compound; space group; theory; remark; threshold energy for direct absorption of 1 per micrometer [eV]; calculated offset of the absorption onset above the band gap [eV]; threshold energy for direct absorption of 10 per micrometer [eV]; direct absorption coefficient at 589 nm [per μm]; limiting efficiency of a 0.5-micrometre-thick solar cell based on the direct absorption spectrum [%]
Ba2Co9O14; R-3; r2SCAN+U shifted to the HSE06 gap; -; 3.34; 0.11; 3.45; 0.00; 2.0
C24H34N2O12; P-1; r2SCAN+rVV10 shifted to the HSE06 gap; -; 3.21; 0.15; 4.87; 0.00; 1.4
trigonal Rb3Ca2MgCl9; P-3m1; r2SCAN+rVV10 shifted to the HSE06 gap; -; 6.87; 0.36; 7.38; 0.00; 0.0
trigonal CsRh(SeO4)2; P-3; r2SCAN shifted to the HSE06 gap; -; 4.01; 0.17; 4.23; 0.00; 0.1
orthorhombic TeO2; Ima2; r2SCAN shifted to the HSE06 gap; -; 4.03; 0.10; 4.04; 0.00; 0.0
monoclinic CuSeO3; P21/m; r2SCAN+rVV10 shifted to the HSE06 gap; -; 3.82; 0.51; 3.88; 0.00; 0.4
monoclinic ordered Cs0.5Rb0.5SbO2; C2; r2SCAN shifted to the HSE06 gap; -; 3.45; 0.07; 4.49; 0.00; 1.3
monoclinic C4H12N6; P21/c; r2SCAN+rVV10 shifted to the HSE06 gap; -; 6.30; 0.36; 6.36; 0.00; 0.0
triclinic Li6Mn2O7; P-1; r2SCAN+U shifted to the HSE06 gap; -; 3.79; 0.12; 4.03; 0.00; 0.3
C2H3Cl3GaN; Pnma; r2SCAN+rVV10 shifted to the HSE06 gap; -; 6.73; 0.21; 6.86; 0.00; 0.0
SbF5; C2/c; r2SCAN+rVV10 shifted to the HSE06 gap; -; 6.69; 0.38; 7.12; 0.00; 0.0
orthorhombic KCaBr3; Pnma; r2SCAN+rVV10 shifted to the HSE06 gap; -; 6.02; 0.04; 6.44; 0.00; 0.0
C28H28Br2Cd2N4O10; P-1; r2SCAN+rVV10 shifted to the HSE06 gap; -; 4.14; 0.22; 4.67; 0.00; 0.0
Cs3Tb3NpS8; R-3m; r2SCAN+rVV10 shifted to the HSE06 gap; 4f levels left out; 3.30; 0.39; 4.22; 0.00; 1.3
orthorhombic VF4; Pbam; r2SCAN+U+rVV10 shifted to the HSE06 gap; -; 4.15; 0.15; 6.26; 0.00; 0.0
monoclinic KF·4H2O; P21/c; r2SCAN+rVV10 shifted to the HSE06 gap; -; 7.50; 0.23; 8.88; 0.00; 0.0